Calculated properties

Compound & Symmetry & System & Theory & Result \\
\hline
orthorhombic K2Se3 & Cmc2_1, orthorhombic & start: r²SCAN & G₀W₀@r²SCAN & lowest direct Eg^QP (G0W0 from r2SCAN) 2.17 eV; energy of the minimum direct gap above Eg in r²SCAN-based G₀W₀ 0.09 eV \\
MnFe2TiO6 & R3 & - & r²SCAN+U & mass per unit volume 4.91 g/cc \\